Computed values

We ran MACE-MPA-0+D3(BJ) (machine-learned potential) on SiSbSe$_{3}$ (No. 148) and found that its unit cell volume (hexagonal axes, 30 atoms) is 778.4 Å³.
We ran r²SCAN on PbCdSnSe3 (P3m1) and found that its unit cell volume is 159.2 Å³ and its number of formula units Z is 1.
When AuC$_{4}$P$_{3}$ (No. 46) is calculated with rev-vdW-DF2, the unit cell volume (Z = 4) is 604.0 Å³.
We ran r2SCAN+D4 on Ag$_{5}$Al$_{3}$F$_{14}$ (No. 128) and found that its unit cell volume (44 atoms) is 545.6 Å³.